TiTaAl [P63/mmc]
functional: DFT-PBEsol
basal-plane ρλ: 27.40 10⁻¹⁶ Ω m²
c-axis resistivity–mean free path product: 17.05 10⁻¹⁶ Ω m²
ν$_H$: 0.257
v$_L$ (polycrystal): 5.643 km s⁻¹
transverse elastic wave velocity in the polycrystal: 3.226 km s⁻¹
Debye temperature derived from elastic moduli: 421.2 K